{"formula": "SrHf4N6", "sg": "Cmcm, no. 63", "xc": "r2SCAN", "formation energy per atom [eV per atom]": -1.82}
{"formula": "Ta2VFeCo2", "sg": "C2/m, no. 12", "xc": "MACE-MPA-0 (machine-learned potential)", "formation energy per atom [eV per atom]": -0.24}
{"formula": "YGeO", "sg": "P4/nmm, no. 129", "xc": "r2SCAN", "formation energy per atom [eV per atom]": -2.33}
{"formula": "V4Rh3Pt2", "sg": "C2/m, no. 12", "xc": "r2SCAN", "formation energy per atom [eV per atom]": -0.49}
{"formula": "Ag8Cd4SnSi3Te8Se8", "sg": "C2, no. 5", "xc": "r²SCAN+rVV10", "formation energy per atom [eV per atom]": -0.29}
{"formula": "TbNiSb2", "sg": "P4/nmm, no. 129", "xc": "r2SCAN", "formation energy per atom [eV per atom]": -0.77}
{"formula": "CsInS2", "sg": "R-3m", "xc": "HSE06", "remark": "doubtful: it includes the strain energy of another functional's geometry", "formation energy per atom [eV per atom]": -0.93}
{"formula": "Cs2GeO2", "sg": "P-1, no. 2", "xc": "r²SCAN+rVV10", "formation energy per atom [eV per atom]": -1.60}
{"formula": "Li2SnGeS4", "sg": "I-42m, no. 121", "xc": "LDA", "formation energy per atom [eV per atom]": -0.87}
{"formula": "Mg2ScSn", "sg": "P4/mmm, no. 123", "xc": "rSCAN", "formation energy per atom [eV per atom]": -0.42}
{"formula": "C12H19N5O2", "sg": "P-1", "xc": "r²SCAN+rVV10", "formation energy per atom [eV per atom]": -0.15}
{"formula": "Cu4CdSi2S7", "sg": "C2, no. 5", "xc": "MACE-MPA-0 (machine-learned potential)", "formation energy per atom [eV per atom]": -0.49}
{"formula": "Y3HgCd3Ga2", "sg": "P-62m, no. 189", "xc": "r2SCAN", "formation energy per atom [eV per atom]": -0.59}
{"formula": "MgNb2Ir3Sb3", "sg": "Cc", "xc": "r2SCAN", "formation energy per atom [eV per atom]": -0.69}
{"formula": "Ca4SeS3", "sg": "Pm-3m, no. 221", "xc": "r2SCAN", "formation energy per atom [eV per atom]": -2.41}
{"formula": "AgCuHgPbS4", "sg": "I-4, no. 82", "xc": "r2SCAN", "formation energy per atom [eV per atom]": -0.25}
{"formula": "BaZn2F7", "sg": "Cmmm", "xc": "r2SCAN", "formation energy per atom [eV per atom]": -2.77}
{"formula": "Li3TaO4", "sg": "Pnma", "xc": "r2SCAN", "formation energy per atom [eV per atom]": -2.66}
{"formula": "Hf5ZnIn4", "sg": "P4/mmm, no. 123", "xc": "r2SCAN", "formation energy per atom [eV per atom]": -0.24}
{"formula": "NbCo2Ge", "sg": "Fm-3m, no. 225", "xc": "PBEsol", "formation energy per atom [eV per atom]": -0.26}
{"formula": "CaBi2S4", "sg": "R-3m, no. 166", "xc": "r²SCAN+rVV10", "formation energy per atom [eV per atom]": -1.00}
{"formula": "C8H17NO2", "sg": "P21", "xc": "r²SCAN+rVV10", "formation energy per atom [eV per atom]": -0.33}
{"formula": "CsTlMgBr6", "sg": "P312, no. 149", "xc": "r²SCAN+rVV10", "formation energy per atom [eV per atom]": -1.28}
{"formula": "CaGa2O4", "sg": "P21/c", "xc": "r2SCAN", "formation energy per atom [eV per atom]": -2.46}